Within r²SCAN, NbVNi (space group Amm2) is found to have an elastic constant (C11) of 359 GPa, an elastic constant (C12) of 142 GPa, an elastic constant (C13) of 150 GPa, an elastic constant (C22) of 327 GPa, an elastic constant (C23) of 148 GPa and an elastic constant (C33) of 311 GPa.
Sc₆Pd₅Ge (space group Immm) was studied in r²SCAN, where its elastic constant (C11) equals 169 GPa, its elastic constant (C12) equals 96.8 GPa, its elastic constant (C13) equals 84.0 GPa, its elastic constant (C22) equals 155 GPa, its elastic constant (C23) equals 97.5 GPa and its elastic constant (C33) equals 162 GPa.
LuY₇O₁₂ (space group I2₁2₁2₁) was studied in r²SCAN, where its elastic constant (C11) equals 225 GPa, its elastic constant (C12) equals 113 GPa, its elastic constant (C13) equals 113 GPa, its elastic constant (C22) equals 226 GPa, its elastic constant (C23) equals 113 GPa and its elastic constant (C33) equals 226 GPa.
Within r²SCAN, Sc₆P₃Se₂S (space group C2/m) is found to have an elastic constant (C11) of 209 GPa, an elastic constant (C12) of 36.7 GPa, an elastic constant (C13) of 41.6 GPa, an elastic constant (C22) of 183 GPa, an elastic constant (C23) of 71.3 GPa and an elastic constant (C33) of 175 GPa.
Within r²SCAN, La2Pt4Si3Sb (space group P-4m2) is found to have an elastic constant (C11) of 200 GPa, an elastic constant (C12) of 90.5 GPa, an elastic constant (C13) of 126 GPa, an elastic constant (C33) of 189 GPa, an elastic constant (C44) of 56.3 GPa and an elastic constant (C66) of 33.2 GPa.
W₂Pd₃Pt₄ (space group C2/m) was studied in r²SCAN, where its elastic constant (C11) equals 438 GPa, its elastic constant (C12) equals 234 GPa, its elastic constant (C13) equals 174 GPa, its elastic constant (C22) equals 387 GPa, its elastic constant (C23) equals 220 GPa and its elastic constant (C33) equals 398 GPa.
Within r²SCAN, Cr₃Al₈ (space group C2/m) is found to have an elastic constant (C46) of -9.1 GPa.
Within r²SCAN, Tm₅S₇ (space group C2/m) is found to have an elastic constant (C11) of 143 GPa, an elastic constant (C12) of 58.0 GPa, an elastic constant (C13) of 61.7 GPa, an elastic constant (C22) of 171 GPa, an elastic constant (C23) of 47.2 GPa and an elastic constant (C33) of 148 GPa.